Calculated properties

At the HSE06 + spin-orbit coupling level, electron carriers in Sr2Sb2O2S3 [C2/m] shows a Seebeck coefficient at 300 K (doping 1e+18 per cm³) of -468 μV/K, a Seebeck coefficient at 300 K (doping 1e+19 per cm³) of -278 μV/K, a Seebeck coefficient at 300 K (doping 1e+20 per cm³) of -133 μV/K and a Seebeck coefficient at 300 K (doping 1e+21 per cm³) of -32 μV/K.
According to r2SCAN, W3Y2O12 [C2/c] has a volume of 13 Å³/atom.
At the r2SCAN+U+rVV10 level, GeVI4 [C2/m] shows a field gradient Vzz (Ge) of 0.82 ×10²¹ V/m², a field gradient's asymmetry (Ge) of 0.24, a quadrupole coupling size (Ge) of 3.86 MHz, a highest NQR line (Ge) of 0.641 MHz, a field gradient Vzz (V) of 0.30 ×10²¹ V/m² and a field gradient's asymmetry (V) of 0.26.
At the r2SCAN level, PdNiCa3 [P2_1/m] shows a reflectance (450 nm) of 46 %, a reflectance (550 nm) of 55 %, a reflectance (633 nm) of 60 % and a reflectance (650 nm) of 61 %.